First-principles data

PET-OMat-S (machine-learned potential) predicts that tetragonal InGe in I-4m2 has a unit cell volume (Z = 2) of 93.82 Å³.

r2SCANh predicts that fcc Ir in Fm-3m has a cell volume (4 atoms) of 56.20 Å³.

DFT (PBE) predicts that tetragonal HgSnSeTe in P4/mmm has a unit cell volume (4 atoms) of 113.6 Å³.

DFT (PBEsol) predicts that η-AuSn4 in Ccce has a volume of the unit cell (Z = 4) of 497.8 Å³.

DFT (PBEsol) gives tetragonal ZrNb2N in P4/nmm a unit cell volume (Z = 2) of 119.9 Å³.

r2SCAN meta-GGA gives rhombohedral Sr6ScGa(BO3)6 in R-3 a unit cell volume (hexagonal axes, Z = 3) of 1141 Å³ and a volume per atom of 11.89 Å³.

AM05 predicts that tetragonal calcium magnesium dioxide in P4/nmm has a conventional cell volume of 101.9 Å³ and a number of atoms in the cell of 8.

PET-OMat-S (machine-learned potential) gives tetragonal BaRu2C2 in I4/mmm a volume of the unit cell of 169.0 Å³, a number of atoms in the cell of 10 and a volume per atom of 16.90 Å³.

r2SCAN+D3(BJ) gives orthorhombic CuAsSe2 in Pna2_1 a unit-cell volume (Z = 4) of 361.5 Å³ and a volume per atom of 22.59 Å³.

optB88-vdW predicts that 1T-hafnium(IV) telluride has a cell volume of 93.95 Å³ and a number of formula units Z of 1.

PET-OMat (a learned potential that was trained on PBE), at its own relaxed structure and not DFT's predicts that orthorhombic LaAl in Cmcm has a unit cell volume of 425.3 Å³ and a number of atoms in the cell of 16.

PBE+U predicts that rhombohedral BaCu3Cr4O12 in R-3 has a volume of the unit cell (hexagonal axes, Z = 3) of 627.6 Å³.

r2SCAN meta-GGA predicts that cubic Sc4Os7Si6 in Im-3m has a volume of the conventional unit cell (Z = 2) of 514.1 Å³.

DFT (PBEsol) predicts that η′-Cu6Sn5 has a volume of the conventional unit cell (44 atoms) of 765.3 Å³.

PET-MAD-S 1.6 (machine-learned potential) predicts that monoclinic LuNbS4 in P2/c has a unit cell volume (12 atoms) of 253.5 Å³ and a volume per atom of 21.12 Å³.

r2SCAN meta-GGA predicts that tetragonal Y2ScInN4 in P4mm has a unit cell volume of 107.7 Å³, a number of formula units Z of 1 and a volume per atom of 13.46 Å³.

DFT (PBEsol) predicts that AuCdZn2 in Cmcm has a unit-cell volume of 259.0 Å³ and a number of atoms in the cell of 16.

r2SCAN meta-GGA predicts that tetragonal YNb2Pd9 in I4/mmm has a unit cell volume (Z = 2) of 383.8 Å³.

r2SCAN meta-GGA predicts that tetragonal Sr4Zn4Bi3AsF4 in I4mm has a volume of the unit cell (32 atoms) of 700.8 Å³.

r2SCAN meta-GGA gives hexagonal Hf3NiGa2Al3 in P-62m a cell volume V of 148.2 Å³ and a number of formula units Z of 1.

DFT (PBE) predicts that tetragonal sodium lanthanum titanate in P4/mmm has a unit-cell volume (10 atoms) of 119.0 Å³.

r2SCAN meta-GGA gives trigonal Sc2Mg6SnC in P3m1 a unit cell volume of 215.3 Å³ and a number of formula units Z of 1.

r2SCAN meta-GGA gives rock-salt scandium monoarsenide in Fm-3m a volume of the unit cell (8 atoms) of 164.3 Å³ and a volume per atom of 20.54 Å³.

PET-OMat-S (machine-learned potential) gives monoclinic Cu2MnGeSe3Te in Cm a unit-cell volume (Z = 2) of 385.0 Å³.